r²SCAN+U+rVV10 shifted to the HSE06 gap run on molybdenum fluoride (MoF5) (space group C2/m, #12) finished: long-wavelength index of refraction = 1.71, high-frequency relative permittivity = 2.91, refractive index n (λ = 589 nm) = 1.74, zero-frequency electronic birefringence Δn(0) = 0.096, birefringence (λ = 589 nm) = 0.100, direct optical absorption onset E_onset at 1 μm⁻¹ = 3.87 eV
r²SCAN+U run on lead manganese tin oxide (PbMn2SnO6) (space group R3, #146) finished: Curie point = 214 K, mean-field ordering temperature = 324 K, Weiss temperature θ_W = 290 K, bandwidth of the spin-wave dispersion = 92 meV, spin-wave stiffness = 92 meV Å², exchange stiffness = 2.4 pJ/m
r2SCAN run on yttrium platinum indium germanide (Y2Pt4In3Ge) (space group P-4m2, #115) finished: minimum Pt–In interatomic distance = 2.61 Å, minimum Pt–Ge interatomic distance = 2.70 Å, minimum Y–Pt interatomic distance = 3.11 Å
r2SCAN run on Zr2Fe2Rh2GaAl (space group P-4m2) finished: Ga 4s PDOS per atom integrated over occupied states = 1.2, occupied Ga 4s band center relative to the Fermi level = -7.17 eV, Ga 4p PDOS per atom integrated over occupied states = 2.6, occupied Ga 4p band center relative to the Fermi level = -3.08 eV, Al 3p PDOS per atom integrated over occupied states = 2.4, occupied Al 3p band center relative to the Fermi level = -3.16 eV
r²SCAN+U run on scandium chromium oxide (Sc3CrO6) (space group R-3, #148) finished: formation energy relative to the convex hull = 0.0 meV atom⁻¹, crystallographic density D_x = 4.14 g/cc
r2SCAN run on CaPt2Ga5 (space group Immm) finished: interband ε_2 at 0.5 eV = 31, interband ε_2 at 0.75 eV = 32, interband ε_2 at 1 eV = 33, interband ε_2 at 1.25 eV = 35, interband ε_2 at 1.5 eV = 35, interband ε_2 at 2 eV = 25
r2SCAN run on NaSrPO4 (space group P61, #169) finished: total magnetic moment per atom = 0.00 Bohr magnetons per atom
r²SCAN+rVV10 run on Bi6GeSe10 (space group R-3m, #166), (0001) surface plane, Se-terminated, with Bi, Se, Bi, Se, Se, Bi, Se and Ge beneath finished: E_surf = 0.15 J/m2
r²SCAN+rVV10 run on sodium cerium actinium telluride (Na3Ce2AcTe6) (space group C2/m, #12) finished: Bader partial charge averaged over Na sites = 0.86 e, Bader partial charge averaged over Ce sites = 1.72 e, Bader partial charge averaged over Ac sites = 1.90 e, Bader partial charge averaged over Te sites = -1.32 e
r2SCAN run on titanium niobium vanadium boride (Ti2NbV2B6) (space group Cmmm, #65) finished: ħω_p = 3.18 eV, √⟨v_F²⟩ = 3.99 ×10⁵ m/s, resistivity–mean free path product (ρλ) = 20.8 ×10⁻¹⁶ Ω m², minimum plasma frequency = 2.64 eV, maximum Drude plasma frequency = 3.74 eV, ρλ product along the best axis = 15.9 ×10⁻¹⁶ Ω m²
r2SCAN run on potassium mercury scandium fluoride (KHgScF6) (space group P-31c, #163) finished: minimum Sc–F interatomic distance = 2.03 Å, minimum Hg–F interatomic distance = 2.31 Å, minimum K–F interatomic distance = 2.67 Å
r2SCAN run on TaFeIrZn intermetallic (space group F-43m, #216) finished: L* = 74, CIE 1976 a* coordinate = -1, b* = 1, colour coordinate C* (CIELAB) = 1
r²SCAN with HSE06 band edges run on SrTeO4 (space group Pbcn, #60), point defect N_O, 8d site (0.19, 0.46, 0.57) finished: spectral width of the emission at room temperature (h⁺ capture, initial q = -1) = 0.64 eV
r²SCAN+rVV10 with HSE06 band edges run on K4BeP2 (space group R-3m), Si on P's site, in the growth that favours it most finished: E_form (E_F at midgap) = 0.97 eV
LDA run on Sn4Cd2Se3Te3 (space group P2/m, #10), under an applied pressure of 2 GPa finished: density of states within about 0.4 eV of the Fermi energy = 0.218 states/eV per atom
HSE06 run on Mg2Hg2ZnTe5 (space group I-4m2), -1% biaxial strain in the (001) plane finished: theoretical smallest valence-to-conduction band gap at the same k-point = 1.292 eV